According to r²SCAN+rVV10, the Au (001)/Sr-terminated SrHfO3 (010) (orthorhombic perovskite type) interface (remark: this method failed a lab check: a work of adhesion's change between two substrates) has a work of separation of 0.85 J/m², a work of adhesion (at most twice the metal's surface energy) of 0.85 J/m² and a contact angle of 113 degrees. At the hybrid DFT (HSE06) level, zincblende BeSe shows a calculated least direct gap of 5.34 eV. As measured, BeSe (F-43m) has a smallest direct gap of 5.5 eV (zincblende, direct gap at zone centre). At the DFT (r2SCAN) level, V5Mn4Pd [P4/mmm] shows a log moment slope with log volume of 1.93 and a hydrostatic bulk modulus of 98.1 GPa. At the r²SCAN+U+rVV10 level, C14H28CoN2O12 [P-1] shows an elastic constant (C11) of 29.7 GPa, an elastic constant (C12) of 10.8 GPa, an elastic constant (C13) of 16.6 GPa, an elastic constant (C22) of 26.3 GPa, an elastic constant (C23) of 8.4 GPa and an elastic constant (C33) of 42.5 GPa. According to DFT (r2SCAN), Ba5Os3O15Cl [P6_3cm] has a rms displacement along one axis at 298 K (Ba) of 0.099 Å, a rms displacement along one axis at 298 K (Os) of 0.085 Å, a rms displacement along one axis at 298 K (Cl) of 0.154 Å and a rms displacement along one axis at 298 K (O) of 0.120 Å. According to DD-RSH-CAM, the Zn(Be) defect in Zn3BeTe4 [I-42m] has a transition level above valence band (0/-2) of 3.13 eV and a transition level below conduction band (0/-2) of 0.01 eV. At the hybrid DFT (HSE06) level, the Ag(i) defect in amorphous O66.67Si33.33 (mean across sites) (remark: this method missed its lab check; a learned potential made the glass; HSE06 spreads holes too much in silica) shows a vertical level above valence band (charge 0 to -1) of 7.43 eV, a vertical level below conduction band (charge 0 to -1) of 0.06 eV, a vertical level above valence band (charge -1 to 0) of 4.64 eV and a vertical level below conduction band (charge -1 to 0) of 2.86 eV. According to DFT (r2SCAN), AuOF [R-3] (temp. 300 K) has a cubic forces at classical thermal displacements percent of harmonic of 15, a four phonon percent of heat carrying phonons scattering of 29 and a tunnelling percent of conductivity of 7. At the DFT-PBEsol level, AgGaSe2 [P4_2/m] shows a formation energy of -0.31 eV/atom. When AgGaSe2 (I-42d) is measured, the formation enthalpy is -239.4 kJ/mol (298 K, EMF). At the hybrid DFT (HSE06) level, scheelite-type ZrGeO4 (+1.6% equibiaxial strain in (100), other strain components zero) shows a lowest optical phonon at the zone centre (negative if imaginary) of 164.8 cm⁻¹. At the DFT (r2SCAN) level, V2W2Cr [C2/m] shows an elastic constant (C11) of 354 GPa, an elastic constant (C12) of 223 GPa, an elastic constant (C13) of 196 GPa, an elastic constant (C22) of 376 GPa, an elastic constant (C23) of 177 GPa and an elastic constant (C33) of 407 GPa. At the DFT (r2SCAN) level, Y2Cu3Ga [Fmmm] shows a reflectance (450 nm) of 41 %, a reflectance (550 nm) of 70 %, a reflectance (633 nm) of 75 % and a reflectance (650 nm) of 76 %. According to DFT (r2SCAN), La6Ru2RhAu [R3] has a states at Fermi level with spin-orbit coupling of 0.54 per eV per atom. According to r²SCAN+rVV10 with HSE06 band edges, the H(i) defect in Mg3Te2Se [Cc] (defect formation energy minimized over growth conditions) has a formation energy with Fermi level in mid gap of 1.85 eV. At the DFT (r2SCAN) level, NiPt2Se4 [Fd-3m] shows a plasma frequency of 1.44 eV, a rms Fermi velocity of 2.48 ×10⁵ m/s and a resistivity times mean free path of 66.3 ×10⁻¹⁶ Ω m². According to DFT (r2SCAN), Ca2ScPt3Si4 [P-4m2] has a nearest neighbours (Pt–Si) of 2.43 Å, a nearest neighbours (Sc–Si) of 2.64 Å and a nearest neighbours (Ca–Si) of 3.14 Å.